Computed values

FeCoAl2 (I4/mmm); r²SCAN; Neel temperature 609 K; mean field temperature 740 K; Curie Weiss temperature -79 K; magnon bandwidth 509 meV; fastest magnon speed 110 km/s; slowest magnon speed 53 km/s
rock-salt TaC, (001) facet, 4.4 Å film; PET-OMAD-S (machine-learned potential); surface energy 1.8 J/m² [lab value: TaC (phase not stated): mean surface energy 1.29 J/m² (1373 K)]
cubic carnegieite NaAlSiO₄; r²SCAN; energy above hull 18 meV/atom; cohesive energy 5.91 eV/atom; density 2.39 g/cm³ [lab value: NaAlSiO4 (nephelite, P63): density 2.61 g/cm³ (specific gravity)]
Ca₂SnPbAsP (P4mm), +1% biaxial strain in the (001) plane; HSE06; density of states within about 0.2 eV of the Fermi level 0.209 states/eV per atom; energy relative to the unstrained cell 2.057 meV/atom; mean in-plane stress, positive in tension 1.147 GPa